1. BaCr2P2 in I4/mmm: DFT-r2SCAN interband ε2 (0.5 eV) 26, interband ε2 (0.75 eV) 27, interband ε2 (1 eV) 10, interband ε2 (1.25 eV) 7.3, interband ε2 (1.5 eV) 6.5, interband ε2 (2 eV) 7.0
2. La2Ni2In3 in C2/m: DFT-r2SCAN interband ε2 (0.5 eV) 81, interband ε2 (0.75 eV) 47, interband ε2 (1 eV) 34, interband ε2 (1.25 eV) 29, interband ε2 (1.5 eV) 24, interband ε2 (2 eV) 21
3. Zr3PN6 in Cmc2_1: DFT-r2SCAN interband ε2 (3 eV) 1.5, interband ε2 (5 eV) 6.2
4. Sr2Ag7Al12 in P-6: DFT-r2SCAN interband ε2 (0.5 eV) 110, interband ε2 (0.75 eV) 75, interband ε2 (1 eV) 51, interband ε2 (1.25 eV) 36, interband ε2 (1.5 eV) 32, interband ε2 (2 eV) 30
5. Cu5In in Cmmm: DFT-r2SCAN interband ε2 (3 eV) 10, interband ε2 (5 eV) 6.3
6. SrMg3Al8 in P3m1: DFT-r2SCAN interband ε2 (0.5 eV) 195, interband ε2 (0.75 eV) 118, interband ε2 (1 eV) 68, interband ε2 (1.25 eV) 51, interband ε2 (1.5 eV) 39, interband ε2 (2 eV) 26
7. Ni9InSb2 in P4/mmm: DFT-r2SCAN interband ε2 (3 eV) 8.4, interband ε2 (5 eV) 8.9
8. CuAmSe2 in P3m1: DFT-r2SCAN interband ε2 (3 eV) 4.4, interband ε2 (5 eV) 5.9
9. Sr8PtN4 in R-3m: r2SCAN+rVV10 interband ε2 (3 eV) 6.7, interband ε2 (5 eV) 2.8
10. Sr2YIn3 in Cmmm: DFT-r2SCAN interband ε2 (0.5 eV) 56, interband ε2 (0.75 eV) 29, interband ε2 (1 eV) 20, interband ε2 (1.25 eV) 18, interband ε2 (1.5 eV) 19, interband ε2 (2 eV) 21
11. CuAuGe in P4/nmm: DFT-r2SCAN interband ε2 (3 eV) 8.4, interband ε2 (5 eV) 5.2
12. SrAg4In6 in P-6m2: DFT-r2SCAN interband ε2 (3 eV) 8.2, interband ε2 (5 eV) 2.2
13. BaMg2Ga in P4/nmm: DFT-r2SCAN interband ε2 (0.5 eV) 21, interband ε2 (0.75 eV) 29, interband ε2 (1 eV) 48, interband ε2 (1.25 eV) 29, interband ε2 (1.5 eV) 31, interband ε2 (2 eV) 20
14. Sr2PtSn6 in Amm2: DFT-r2SCAN interband ε2 (3 eV) 12, interband ε2 (5 eV) 7.3
15. Ti2Rh2Zn3 in C2/m: DFT-r2SCAN interband ε2 (0.5 eV) 53, interband ε2 (0.75 eV) 38, interband ε2 (1 eV) 32, interband ε2 (1.25 eV) 25, interband ε2 (1.5 eV) 25, interband ε2 (2 eV) 23
16. Mo: DFT-r2SCAN interband ε2 (0.5 eV) 10, interband ε2 (0.75 eV) 17, interband ε2 (1 eV) 20, interband ε2 (1.25 eV) 18, interband ε2 (1.5 eV) 21, interband ε2 (2 eV) 32
17. BaSrPdAl in R3m: r2SCAN+rVV10 interband ε2 (0.5 eV) 70, interband ε2 (0.75 eV) 40, interband ε2 (1 eV) 29, interband ε2 (1.25 eV) 22, interband ε2 (1.5 eV) 15, interband ε2 (2 eV) 7.3
18. WNi2Cu in P4/mmm: DFT-r2SCAN interband ε2 (3 eV) 24, interband ε2 (5 eV) 9.1
19. Ti3IrAl2N in Fd-3m: DFT-r2SCAN interband ε2 (0.5 eV) 93, interband ε2 (0.75 eV) 54, interband ε2 (1 eV) 39, interband ε2 (1.25 eV) 27, interband ε2 (1.5 eV) 23, interband ε2 (2 eV) 17
20. FeCo2NiN in P4/mmm: DFT-r2SCAN interband ε2 (0.5 eV) 38, interband ε2 (0.75 eV) 36, interband ε2 (1 eV) 43, interband ε2 (1.25 eV) 35, interband ε2 (1.5 eV) 21, interband ε2 (2 eV) 18
21. Pd8ZnSb2 in Immm: DFT-r2SCAN interband ε2 (3 eV) 9.1, interband ε2 (5 eV) 5.8
22. La2Mn3Cu9As7 in P-6: DFT-r2SCAN interband ε2 (3 eV) 16, interband ε2 (5 eV) 8.2
23. Ba3Ni7Al2 in R-3m: DFT-r2SCAN interband ε2 (3 eV) 8.5, interband ε2 (5 eV) 6.5
24. ScZr5N6 in C2/m: DFT-r2SCAN interband ε2 (0.5 eV) 139, interband ε2 (0.75 eV) 25, interband ε2 (1 eV) 8.5, interband ε2 (1.25 eV) 3.9, interband ε2 (1.5 eV) 2.0, interband ε2 (2 eV) 0.78
25. Ba2MgAg3 in Fmmm: DFT-r2SCAN interband ε2 (0.5 eV) 29, interband ε2 (0.75 eV) 32, interband ε2 (1 eV) 24, interband ε2 (1.25 eV) 21, interband ε2 (1.5 eV) 20, interband ε2 (2 eV) 9.6
26. LaAuIn2 in Cmcm: DFT-r2SCAN interband ε2 (3 eV) 14, interband ε2 (5 eV) 5.5
27. YCu2Si2 in I4/mmm: DFT-r2SCAN interband ε2 (0.5 eV) 19, interband ε2 (0.75 eV) 20, interband ε2 (1 eV) 17, interband ε2 (1.25 eV) 18, interband ε2 (1.5 eV) 20, interband ε2 (2 eV) 18
28. Sr2RhPdSn4 in Amm2: DFT-r2SCAN interband ε2 (0.5 eV) 44, interband ε2 (0.75 eV) 24, interband ε2 (1 eV) 23, interband ε2 (1.25 eV) 16, interband ε2 (1.5 eV) 12, interband ε2 (2 eV) 11
29. Ca3Si4 in Immm: DFT-r2SCAN interband ε2 (0.5 eV) 20, interband ε2 (0.75 eV) 23, interband ε2 (1 eV) 23, interband ε2 (1.25 eV) 12, interband ε2 (1.5 eV) 8.3, interband ε2 (2 eV) 4.8
30. LaRu3Ga2 in P6/mmm: DFT-r2SCAN interband ε2 (3 eV) 12, interband ε2 (5 eV) 8.5
31. Pt4CuSn in C2/m: DFT-r2SCAN interband ε2 (3 eV) 9.6, interband ε2 (5 eV) 7.0
32. SnBi in Fmmm: r2SCAN+rVV10 interband ε2 (3 eV) 12, interband ε2 (5 eV) 4.4